Calculated properties

- platinum indium selenide (PtIn₇Se₂₀) (P1, triclinic), (0 1 0) surface: r2SCAN+rVV10 surface energy γ 0.2 J m⁻²
- LaYPdCu (Amm2): r2SCAN meta-GGA stiffness matrix element C11 95.7 GPa, stiffness matrix element C12 54.9 GPa, stiffness matrix element C13 61.1 GPa, stiffness matrix element C22 88.3 GPa, stiffness matrix element C23 55.7 GPa, stiffness matrix element C33 88.8 GPa
- Rb2TeSe2 (Cmc21), holes: HSE06+SOC thermoelectric power (TEP) at 600 K with doping of 1e+18 per cubic centimetre 673 μV K⁻¹, thermoelectric power (TEP) at 600 K with doping of 1e+19 per cubic centimetre 475 μV K⁻¹, thermoelectric power (TEP) at 600 K with doping of 1e+20 per cubic centimetre 281 μV K⁻¹, thermoelectric power (TEP) at 600 K with doping of 1e+21 per cubic centimetre 107 μV K⁻¹
- NaSr3PdO6 (R-3c): r2SCAN meta-GGA rigidity modulus 54.0 GPa, E 138 GPa, Poisson coefficient 0.28, crystallographic density Dx 5.29 g/cm³, incompressibility K 103 GPa, universal elastic anisotropy (AU) 0.05
- strontium bismuth magnesium oxide (Sr₂BiMgO₆) (P2₁/c, monoclinic): HSE06 hybrid DFT calculated Eg 0.2 eV
- Na₄Yb₂SiP₄ (Cc, monoclinic): r2SCAN meta-GGA principal EFG component Vzz at the Si site -1.28 ×10²¹ V/m², Si quadrupolar asymmetry parameter ηQ 0.80
- Ruddlesden-Popper Ca₄Ti₃O₁₀: r2SCAN meta-GGA ε∞ 5.07, vibrational part of the static dielectric constant 190, index of refraction 2.25, birefringence 0.035, normal-incidence reflectance below the band gap 0.148, electronic polarizability volume 27.3 Å³ per formula unit
- Ca₂FeAl₂HSi₄BO₁₆ (P1̄, triclinic): r2SCAN+U Fe local moment 3.40 μ_B
- Sc3In2GaN6 (P3m1): PET-OMat-S (machine-learned potential) lowest zone-centre optic mode frequency (negative when imaginary) 56.22 1/cm
- intermetallic Ac₂Ir₃Ga₅ (Ibam, orthorhombic): r2SCAN meta-GGA crystallographic density Dx 11.53 g/cm³, E_compound − E_competing phases 6 meV per atom, atomisation energy per atom 5.02 eV/atom, D(EF) 0.45 per eV per atom
- palladium dioxide (R3̄m, rhombohedral): MACE-MPA-0+D3(BJ) (machine-learned potential) G_VRH 38.51 GPa, isotropic Young's modulus in the Voigt–Reuss–Hill (VRH) scheme 97.77 GPa, c11 240.2 GPa, c12 89.70 GPa, c13 20.79 GPa, c33 60.66 GPa
- intermetallic V₄Ru₅Ir (C2/m, monoclinic): r2SCAN meta-GGA average Bader volume per V atom 9.0 Å^3, average Bader volume per Ru atom 16.1 Å^3, average Bader volume per Ir atom 18.3 Å^3
- intermetallic Zn₂GaAl₈ (C2/m, monoclinic): r2SCAN meta-GGA average Bader charge of Zn -0.54 e, average Bader charge of Ga -0.84 e, average Bader charge of Al 0.24 e
- intermetallic Ta₄WRu₃ (I4/mmm, tetragonal): r2SCAN meta-GGA stiffness matrix element C11 406 GPa, stiffness matrix element C12 200 GPa, stiffness matrix element C13 192 GPa, stiffness matrix element C33 422 GPa, stiffness matrix element C44 105 GPa, stiffness matrix element C66 87.8 GPa
- nickel zirconium tin selenide (NiZrSnSe₃) (Cmcm, orthorhombic): r2SCAN+rVV10 principal EFG component Vzz at the Ni site -1.03 ×10²¹ V/m², Ni quadrupolar asymmetry parameter ηQ 0.25, absolute value of eQV_zz/h at the nickel nucleus 4.04 MHz, highest zero-field quadrupole resonance frequency of the Ni nuclei 2.04 MHz, principal EFG component Vzz at the Zr site -4.58 ×10²¹ V/m², Zr quadrupolar asymmetry parameter ηQ 0.24
- intermetallic MgInGa₂ (P4/mmm, tetragonal): r2SCAN meta-GGA real part ε1 of the complex permittivity for 633 nm light -39, imaginary permittivity ε″ at 633 nm 18
- Ba2SnO2Te2 (P21/m): r2SCAN meta-GGA enthalpy of formation -1.9 eV/atom
- K4BeP2 (R-3m), P vacancy, in the growth that favours it most: r2SCAN+rVV10 with HSE06 band edges (remark: further charges may be stable) defect formation enthalpy with the Fermi energy at midgap 1.08 eV
- tungsten molybdenum vanadium telluride (WMo₂VTe₈) (P6̄m2, hexagonal), Hᵢ⁰ defect, relative to the pure elements, supercell of 36 atoms: r2SCAN meta-GGA (remark: doubtful: it includes the strain energy of another functional's geometry) E_f 0.0 eV
- BaNbSbO6 (P-31c), interstitial O, in the growth that favours it most: r2SCAN with HSE06 band edges formation energy in the +1 charge state with the Fermi level at the valence band maximum 0.78 eV, formation energy in the 0 charge state with the Fermi level at the valence band maximum 1.77 eV, formation energy in the -1 charge state with the Fermi level at the valence band maximum 5.00 eV, formation energy in the -2 charge state with the Fermi level at the valence band maximum 7.97 eV
- ScCo8 (I4/mmm): r2SCAN+SOC spin part of the magnetisation 1.46 T
- Y₄Ta₂Si₃C₃ (C2/c, monoclinic): r2SCAN meta-GGA shortest Ta–C bond length 2.14 Å, minimum Si–Si interatomic distance 2.46 Å, shortest Y–C bond length 2.48 Å
- quartz (silica) (P3₂21, trigonal), nearest-neighbor As_Si–C_Si pair: HSE06 hybrid DFT (remark: shallow levels aren't counted) most positive stable charge state 1 e
- europium(II) thiocyanate (C2/c, monoclinic): r2SCAN meta-GGA magnetic moment per atom 1.0 μ_B/atom
- ordered Mg₀.₅Zn₀.₅S (Pmn2₁, orthorhombic), hole transport: HSE06+SOC thermoelectric power (TEP) at room temperature with doping of 1e+18 per cubic centimetre 570 μV K⁻¹, thermoelectric power (TEP) at room temperature with doping of 1e+19 per cubic centimetre 375 μV K⁻¹, thermoelectric power (TEP) at room temperature with doping of 1e+20 per cubic centimetre 197 μV K⁻¹, thermoelectric power (TEP) at room temperature with doping of 1e+21 per cubic centimetre 81 μV K⁻¹
- Zn3Mn5O8 (P1): r2SCAN+U enthalpy of formation -1.9 eV/atom
- intermetallic Pt₂NiIn (P4/mmm, tetragonal): r2SCAN meta-GGA minimum optical phonon frequency at q = 0 94 1/cm, highest Γ-point phonon frequency without LO–TO splitting 201 1/cm
- dysprosium ruthenium silicide (DyRu₂Si₂) (I4/mmm, tetragonal), Y at infinite dilution: r2SCAN meta-GGA (remark: it replaces Dy) ΔH_sol at saturation 0.00 eV, volume change ΔV 0.3 Å³ per solute atom
- intermetallic Y₂Ir₂Sn (Immm, orthorhombic): r2SCAN meta-GGA 450 nm reflectance 43 %, 550 nm reflectance 41 %, 633 nm reflectance 45 %, 650 nm reflectance 46 %
- amorphous Fe64B23Mo13: r2SCAN meta-GGA (remark: a learned potential made the glass) mass density ρm 7.72 g/cm³
- lithium yttrium iodide (LiYI₄) (C2/m, monoclinic): rev-vdW-DF2 average electron effective mass 0.77 m₀
- intermetallic MgMn₂Au₄Al (P4/mmm, tetragonal): r2SCAN meta-GGA average Bader volume per Mg atom 5.5 Å^3, average Bader volume per Mn atom 11.4 Å^3, average Bader volume per Au atom 24.1 Å^3, average Bader volume per Al atom 7.6 Å^3